DFT results

formula  symmetry  system  functional  result
RhU2C2  I4/mmm, tetragonal  -  r²SCAN  D(EF) 0.71 per eV per atom
ScSbTe3  P3m1, trigonal  temperature: 300  r2SCAN+rVV10  lattice thermal conductivity along the most conductive direction at 300 K (BTE, r2SCAN) 3.79 W m⁻¹ K⁻¹; mean κ_lat at 300 K with no phonon–isotope scattering (r2SCAN phonon BTE) 2.81 W m⁻¹ K⁻¹; 4-phonon to total scattering rate ratio for heat-carrying modes (phonon BTE, r2SCAN, 300 K) 7.0 %; cutoff MFP giving half of the total lattice thermal conductivity at 300 K by the BTE with the r2SCAN meta-GGA 32.0 nm; κph,a (300 K, r2SCAN BTE) 3.79 W m⁻¹ K⁻¹; lattice thermal conductivity along the b axis at 300 K (BTE, r2SCAN) 3.79 W m⁻¹ K⁻¹
PbSnLa6O4  Cmmm, orthorhombic  -  PBEsol  volume per atom 23 A^3/atom
In9Cu2Y3  Immm, orthorhombic  -  r²SCAN  incompressibility 67 GPa